formula	symmetry	theory	result
B3P2N	Cmcm	r2SCAN+rVV10	unit-cell volume (Z = 4) 326.0 Å³
HgCdSe2	P3m1	PBE	unit-cell volume 121.5 Å³; number of atoms in the cell 4
YZnAsS	P3m1	HSE06	unit-cell volume (Z = 1) 91.48 Å³
Sn2Ge2SeS3	Pm	rev-vdW-DF2	unit-cell volume 375.0 Å³; number of atoms in the cell 16
Ca3Ga3TaSi2O14	P321	r2SCAN0	unit-cell volume 279.4 Å³; number of formula units Z 1
ZnAsP	I212121	r2SCAN	unit-cell volume 239.8 Å³; number of formula units Z 4
Al4P2AsSb	Pmm2	SCAN	unit-cell volume 184.0 Å³; number of formula units Z 1
Ba2ZrPbO6	Fm-3m	PBEsol	unit-cell volume 602.4 Å³; number of formula units Z 4
Cs2MgSn3Se8	P212121	LAK	unit-cell volume 2001 Å³; number of atoms in the cell 56
KClF2	P4/mmm	r2SCAN+rVV10	unit-cell volume 76.24 Å³; number of formula units Z 1
D022 TaPt3	-	SCAN+rVV10	unit-cell volume (Z = 2) 120.4 Å³; volume per atom 15.05 Å³
Ta10CoRh	I4/mmm	PET-OMat-S (machine-learned potential)	unit-cell volume (24 atoms) 414.2 Å³